First-principles data

At the G0W0@r²SCAN level, Pb2MoO5 in C2/m shows a N_v*K* (holes, G_0W_0) of 2.4, a G0W0 hole effective mass along the lightest direction of 1.59 m_e, a hole mass m_h at the G_0W_0 level (max. over directions) of 38.44 m_e, an assured N_v*K* for holes from single-shot GW of 2.4 and an assured hole density-of-states effective mass (G0W0) of 4.51 m_e.